Calculated properties

crystal	symmetry	method	remark	daylight transmittance of a metal's 10 nm film by DMFT [%]	paramagnet's gap in DMFT's optics [eV]	weight of the conductivity under 0.5 eV by DMFT, as a share of the bands' [%]	absorption coefficient at 5000 nm by DMFT [per μm]	reflectance at 5000 nm by DMFT [%]	solar absorptance of a flat surface by DMFT [%]
Er-Fe-Ga compound Er2Fe3Ga	R-3m	r2SCAN+DMFT at 600 K with a fixed double counting	4f levels left out	22	0.0	97	28.9	84	38.9